First-principles data

ZrSi4 (Cmcm, #63), temperature: melting, phases: both
functional: ab initio molecular dynamics (r2SCAN, at a learned potential's melting point)
heat of fusion by ab initio dynamics: 116.0 kJ/mol
change of volume on melting: -4.0 %
density of the melt at the calculated melting point, by ab initio dynamics: 3.74 g/cm³
mean diffusion coefficient of the melt's atoms at the calculated melting point, by ab initio dynamics: 2.0 10⁻⁵ cm²/s
density of states at the Fermi level of the melt at the calculated melting point, by ab initio dynamics: 0.45 per eV and atom
volume of the crystal at the calculated melting point, by ab initio dynamics: 18.84 Å³ per atom

ZrGe (Pnma, #62)
functional: ab initio molecular dynamics (r2SCAN, at a learned potential's melting point)
heat of fusion by ab initio dynamics: 70.8 kJ/mol
change of volume on melting: 7.6 %
volume of the crystal at the calculated melting point, by ab initio dynamics: 20.55 Å³ per atom
density of the melt at the calculated melting point, by ab initio dynamics: 6.15 g/cm³
mean diffusion coefficient of the melt's atoms at the calculated melting point, by ab initio dynamics: 1.4 10⁻⁵ cm²/s
density of states at the Fermi level of the melt at the calculated melting point, by ab initio dynamics: 0.71 per eV and atom

ZrMoN (P4/nmm, #129), temperature: melting, phases: both
functional: ab initio molecular dynamics (r2SCAN, at a learned potential's melting point)
heat of fusion by ab initio dynamics: 205.8 kJ/mol
change of volume on melting by ab initio dynamics: 14.1 %
density of the melt at the calculated melting point, by ab initio dynamics: 6.66 g/cm³
density of states at the Fermi level of the melt at the calculated melting point, by ab initio dynamics: 0.69 per eV and atom
volume of the crystal at the calculated melting point, by ab initio dynamics: 14.67 Å³ per atom

Y4RuGa12 (Im-3m, #229)
functional: ab initio molecular dynamics (r2SCAN, at a learned potential's melting point)
heat of fusion by ab initio dynamics: 343 kJ/mol
change of volume on melting: 8.3 %
volume of the crystal at the calculated melting point, by ab initio dynamics: 19.85 Å³ per atom
density of the melt at the calculated melting point, by ab initio dynamics: 5.88 g/cm³
mean diffusion coefficient of the melt's atoms at the calculated melting point, by ab initio dynamics: 1.1 10⁻⁵ cm²/s
density of states at the Fermi level of the melt at the calculated melting point, by ab initio dynamics: 0.48 per eV and atom

MgAl4Sb5 (I-4, #82), temperature: melting, phases: both
functional: ab initio molecular dynamics (r2SCAN, at a learned potential's melting point)
heat of fusion by ab initio dynamics: 313 kJ/mol
change of volume on melting: -3.9 %
density of the melt at the calculated melting point, by ab initio dynamics: 4.14 g/cm³
density of states at the Fermi level of the melt at the calculated melting point, by ab initio dynamics: 0.39 per eV and atom
volume of the crystal at the calculated melting point, by ab initio dynamics: 30.97 Å³ per atom

CaGa6 (P4/mmm, #123)
functional: ab initio molecular dynamics (r2SCAN, at a learned potential's melting point)
heat of fusion by ab initio dynamics: 98.7 kJ/mol
change of volume on melting: 4.6 %
volume of the crystal at the calculated melting point, by ab initio dynamics: 20.83 Å³ per atom
density of the melt at the calculated melting point, by ab initio dynamics: 4.99 g/cm³
mean diffusion coefficient of the melt's atoms at the calculated melting point, by ab initio dynamics: 2.3 10⁻⁵ cm²/s
density of states at the Fermi level of the melt at the calculated melting point, by ab initio dynamics: 0.40 per eV and atom

TiWB2 (Amm2)
functional: ab initio molecular dynamics (r2SCAN, at a learned potential's melting point)
heat of fusion by ab initio dynamics: 258.8 kJ/mol
change of volume on melting: 12.1 %
volume of the crystal at the calculated melting point, by ab initio dynamics: 11.02 Å³ per atom
density of the melt at the calculated melting point, by ab initio dynamics: 8.51 g/cm³
density of states at the Fermi level of the melt at the calculated melting point, by ab initio dynamics: 0.54 per eV and atom

YNbGe (P4/nmm, #129)
functional: ab initio molecular dynamics (r2SCAN, at a learned potential's melting point)
heat of fusion by ab initio dynamics: 129.6 kJ/mol
change of volume on melting: 7.1 %
volume of the crystal at the calculated melting point, by ab initio dynamics: 22.76 Å³ per atom
density of the melt at the calculated melting point, by ab initio dynamics: 5.78 g/cm³
mean diffusion coefficient of the melt's atoms at the calculated melting point, by ab initio dynamics: 2.2 10⁻⁵ cm²/s
density of states at the Fermi level of the melt at the calculated melting point, by ab initio dynamics: 0.84 per eV and atom